r²SCAN run on ZnV2O6 in No. 162 finished: C11 = 346 GPa, C12 = 158 GPa, C13 = 87.6 GPa, C33 = 204 GPa, C44 = 49.0 GPa, C15 = -5.0 GPa
r²SCAN+rVV10 run on C12H11N3 in No. 4 finished: C44 = 11.2 GPa, C55 = 5.9 GPa, C66 = 10.4 GPa, C15 = -2.2 GPa, C25 = 3.3 GPa, C35 = -3.2 GPa